First-principles data

Calculations on orthorhombic LaTaO$_{4}$ with r²SCAN yield a unit cell volume (24 atoms) of 329.0 Å³.

With r²SCAN, we obtain for monoclinic MgPdZn$_{3}$ in P2$_{1}$/m a unit cell volume of 157.2 Å³, a number of formula units Z of 2 and a volume per atom of 15.72 Å³.

With r²SCAN, we obtain for hexagonal La$_{2}$CuGa$_{3}$ in P$\bar{6}$m2 a unit cell volume (6 atoms) of 139.6 Å³.

Calculations on Cs3Rb2AuBi2 in R-3m with PBEsol yield a unit cell volume (hexagonal axes) of 1046 Å³ and a number of atoms in the cell of 24.